1. ZrPdPtIn (F-43m, No. 216): r2SCAN meta-GGA Im ε_inter at ħω = 0.5 eV 47, Im ε_inter at ħω = 0.75 eV 55, Im ε_inter at ħω = 1 eV 40, Im ε_inter at ħω = 1.25 eV 19, Im ε_inter at ħω = 1.5 eV 11, Im ε_inter at ħω = 2 eV 11
2. Sr2Au7Bi (P-4m2): r2SCAN meta-GGA Im ε_inter at ħω = 3 eV 7.5, Im ε_inter at ħω = 5 eV 6.1
3. LaAuSi3 (I4mm, No. 107): r2SCAN meta-GGA Im ε_inter at ħω = 3 eV 20, Im ε_inter at ħω = 5 eV 7.5
4. LaPd8Pt4 (I4/mmm, No. 139): r2SCAN meta-GGA Im ε_inter at ħω = 0.5 eV 125, Im ε_inter at ħω = 0.75 eV 72, Im ε_inter at ħω = 1 eV 48, Im ε_inter at ħω = 1.25 eV 36, Im ε_inter at ħω = 1.5 eV 26, Im ε_inter at ħω = 2 eV 19
5. VFe2Ir (P4/mmm, No. 123): r2SCAN meta-GGA Im ε_inter at ħω = 0.5 eV 44, Im ε_inter at ħω = 0.75 eV 33, Im ε_inter at ħω = 1 eV 27, Im ε_inter at ħω = 1.25 eV 25, Im ε_inter at ħω = 1.5 eV 30, Im ε_inter at ħω = 2 eV 55
6. CaYZn (I4mm, No. 107): r2SCAN meta-GGA Im ε_inter at ħω = 3 eV 5.6, Im ε_inter at ħω = 5 eV 4.5
7. Ti4C3Sb (P63/mmc, No. 194): r2SCAN meta-GGA Im ε_inter at ħω = 0.5 eV 61, Im ε_inter at ħω = 0.75 eV 44, Im ε_inter at ħω = 1 eV 37, Im ε_inter at ħω = 1.25 eV 27, Im ε_inter at ħω = 1.5 eV 23, Im ε_inter at ħω = 2 eV 15
8. Cu2C2N3H2Cl2 (Imma, No. 74): r2SCAN meta-GGA Im ε_inter at ħω = 0.5 eV 13, Im ε_inter at ħω = 0.75 eV 1.9, Im ε_inter at ħω = 1 eV 1.8, Im ε_inter at ħω = 1.25 eV 2.0, Im ε_inter at ħω = 1.5 eV 0.62, Im ε_inter at ħω = 2 eV 0.05
9. CaLa3S4 (Pm-3m): r2SCAN+rVV10 Im ε_inter at ħω = 3 eV 1.5, Im ε_inter at ħω = 5 eV 3.6
10. Mg5Pt10Si16 (F-43m): r2SCAN meta-GGA Im ε_inter at ħω = 0.5 eV 35, Im ε_inter at ħω = 0.75 eV 10, Im ε_inter at ħω = 1 eV 12, Im ε_inter at ħω = 1.25 eV 13, Im ε_inter at ħω = 1.5 eV 18, Im ε_inter at ħω = 2 eV 17
11. Ca2PtAuAl4 (Amm2, No. 38): r2SCAN meta-GGA Im ε_inter at ħω = 3 eV 14, Im ε_inter at ħω = 5 eV 4.8
12. Pd2Ga3 (P-3m1): r2SCAN meta-GGA Im ε_inter at ħω = 3 eV 15, Im ε_inter at ħω = 5 eV 6.1
13. PtAg3 (Pm-3m): r2SCAN meta-GGA Im ε_inter at ħω = 3 eV 11, Im ε_inter at ħω = 5 eV 4.2
14. Ta8B11 (Imm2, No. 44): r2SCAN meta-GGA Im ε_inter at ħω = 0.5 eV 67, Im ε_inter at ħω = 0.75 eV 47, Im ε_inter at ħω = 1 eV 35, Im ε_inter at ħω = 1.25 eV 26, Im ε_inter at ħω = 1.5 eV 24, Im ε_inter at ħω = 2 eV 21
15. Ba2PtAg3In4 (P-4m2, No. 115): r2SCAN meta-GGA Im ε_inter at ħω = 3 eV 4.4, Im ε_inter at ħω = 5 eV 4.5
16. Sc5HfGa6 (Immm, No. 71): r2SCAN meta-GGA Im ε_inter at ħω = 3 eV 16, Im ε_inter at ħω = 5 eV 7.3
17. Sc2Zr3Zn2 (R3m, No. 160): r2SCAN meta-GGA Im ε_inter at ħω = 3 eV 16, Im ε_inter at ħω = 5 eV 6.7
18. LaPt6Ga4 (P-6m2, No. 187): r2SCAN meta-GGA Im ε_inter at ħω = 3 eV 13, Im ε_inter at ħω = 5 eV 8.3
19. ordered Ta0.5Nb0.5PdB (Amm2, No. 38): r2SCAN meta-GGA Im ε_inter at ħω = 0.5 eV 37, Im ε_inter at ħω = 0.75 eV 31, Im ε_inter at ħω = 1 eV 29, Im ε_inter at ħω = 1.25 eV 26, Im ε_inter at ħω = 1.5 eV 25, Im ε_inter at ħω = 2 eV 24
20. Ba2Au4InBi3 (P-4m2, No. 115): r2SCAN+rVV10 Im ε_inter at ħω = 3 eV 13, Im ε_inter at ħω = 5 eV 6.7
21. CaScZn10 (Pmmm): r2SCAN meta-GGA Im ε_inter at ħω = 0.5 eV 73, Im ε_inter at ħω = 0.75 eV 36, Im ε_inter at ħω = 1 eV 17, Im ε_inter at ħω = 1.25 eV 15, Im ε_inter at ħω = 1.5 eV 18, Im ε_inter at ħω = 2 eV 23
22. MgRhAl4 (Pmma): r2SCAN meta-GGA Im ε_inter at ħω = 3 eV 16, Im ε_inter at ħω = 5 eV 5.9
23. Sc5AgGa4 (P4/mmm, No. 123): r2SCAN meta-GGA Im ε_inter at ħω = 3 eV 13, Im ε_inter at ħω = 5 eV 8.9
24. Ta2Sn (I4/mmm): r2SCAN meta-GGA Im ε_inter at ħω = 3 eV 16, Im ε_inter at ħω = 5 eV 16
25. indium(I) selenide (I41/amd, No. 141): r2SCAN+rVV10 Im ε_inter at ħω = 0.5 eV 31, Im ε_inter at ħω = 0.75 eV 20, Im ε_inter at ħω = 1 eV 17, Im ε_inter at ħω = 1.25 eV 20, Im ε_inter at ħω = 1.5 eV 26, Im ε_inter at ħω = 2 eV 23
26. PdPtCu4 (F-43m): r2SCAN meta-GGA Im ε_inter at ħω = 3 eV 11, Im ε_inter at ħω = 5 eV 3.9
27. MnRhZnGa (F-43m, No. 216): r2SCAN meta-GGA Im ε_inter at ħω = 3 eV 8.6, Im ε_inter at ħω = 5 eV 9.3
28. In (Fm-3m): r2SCAN meta-GGA Im ε_inter at ħω = 0.5 eV 43, Im ε_inter at ħω = 0.75 eV 24, Im ε_inter at ħω = 1 eV 20, Im ε_inter at ħω = 1.25 eV 24, Im ε_inter at ħω = 1.5 eV 45, Im ε_inter at ħω = 2 eV 14
29. Cu2AuSi (Pnma, No. 62): r2SCAN meta-GGA Im ε_inter at ħω = 3 eV 18, Im ε_inter at ħω = 5 eV 5.8
30. Fe5NiSi2 (P-4m2, No. 115): r2SCAN meta-GGA Im ε_inter at ħω = 0.5 eV 22, Im ε_inter at ħω = 0.75 eV 17, Im ε_inter at ħω = 1 eV 18, Im ε_inter at ħω = 1.25 eV 16, Im ε_inter at ħω = 1.5 eV 19, Im ε_inter at ħω = 2 eV 21
31. YZrRh (P-62m, No. 189): r2SCAN meta-GGA Im ε_inter at ħω = 0.5 eV 51, Im ε_inter at ħω = 0.75 eV 28, Im ε_inter at ħω = 1 eV 29, Im ε_inter at ħω = 1.25 eV 26, Im ε_inter at ħω = 1.5 eV 26, Im ε_inter at ħω = 2 eV 14
32. Y6ZnTe5 (C2/m): r2SCAN+rVV10 Im ε_inter at ħω = 0.5 eV 11, Im ε_inter at ħω = 0.75 eV 11, Im ε_inter at ħω = 1 eV 16, Im ε_inter at ħω = 1.25 eV 12, Im ε_inter at ħω = 1.5 eV 8.8, Im ε_inter at ħω = 2 eV 7.0